DFT results

formula & symmetry & functional & distance to the next valence band [eV] \\
\hline
TlZnAlF6 & Imma & DFT-r2SCAN & 0.31 \\
Er2B2O5Cl2 & No. 55 & DFT-r2SCAN & 0.00 \\
Sr2PtO4 & Pbam & DFT-r2SCAN & 0.28 \\
Mg2AuGaSe4 & I-42m & r2SCAN+rVV10 & 0.01 \\
Tb2SiO4Se & No. 57 & DFT-r2SCAN & 0.00 \\
C9H12BIO5 & P-1 & r2SCAN+rVV10 & 0.22 \\
K2PbI2F2 & No. 139 & r2SCAN+rVV10 & 0.86 \\
C12H8O4Pb & No. 15 & r2SCAN+rVV10 & 0.00 \\
CdAl4Sb4S & No. 160 & r2SCAN+rVV10 & 0.00 \\
C5H5N3O4 & No. 14 & r2SCAN+rVV10 & 0.00 \\
Cs4ZnO3 & P21/c & r2SCAN+rVV10 & 0.00 \\
CaLuCuSeS2 & Cmcm & DFT-r2SCAN & 0.00 \\
SrBiGaS4 & No. 11 & r2SCAN+rVV10 & 0.22 \\
CsLiCeCl6 & P-31c & r2SCAN+rVV10 & 0.00 \\
Ca3PbBr6Cl2 & No. 12 & r2SCAN+rVV10 & 0.55 \\
K2NaNbSe4 & No. 121 & r2SCAN+rVV10 & 0.00 \\
NaBeZnAs2 & No. 12 & DFT-r2SCAN & 0.80 \\
Rb2NaInCl6 & No. 225 & r2SCAN+rVV10 & 0.00 \\
Cs2PrBiS4 & No. 10 & r2SCAN+rVV10 & 0.65 \\
C10H8N8 & No. 2 & r2SCAN+rVV10 & 0.05 \\
SrGaSbO5 & No. 15 & DFT-r2SCAN & 0.20 \\
aluminium selenite & No. 176 & DFT-r2SCAN & 0.00 \\
KGaH2 & No. 63 & DFT-r2SCAN & 1.56 \\
Ba2Ge & Fm-3m & DFT-r2SCAN & 0.00 \\